FeCo2Pt (Pmm2) by MACE-MPA-0 (machine-learned potential) → unit cell volume (Z = 1) 50.60 Å³, volume per atom 12.65 Å³